Simulation summary

## Fd-3m Bi2Ir2O7(100) on P6/mmm NbB2(11-20)
r²SCAN+rVV10 results
work of separation: 2.96 J/m²
shortest distance across: 1.40 Å
contact potential: 0.0258 eV

## NiPtTe2 (space group R3m)
r²SCAN+rVV10 results
wavelength (dip in reflectance): 420 nm
reflectance (dip in reflectance): 40 %

## Ti2S3 (space group C2/m), no spin
r²SCAN results
theoretical band gap: 0.00 eV

## Li2ZnSnSe4 (space group Pc), holes
r²SCAN + SOC results
Seebeck coefficient at 900 K (doping 1e+18 per cm³): 690 μV/K
Seebeck coefficient at 900 K (doping 1e+19 per cm³): 492 μV/K
Seebeck coefficient at 900 K (doping 1e+20 per cm³): 298 μV/K
Seebeck coefficient at 900 K (doping 1e+21 per cm³): 120 μV/K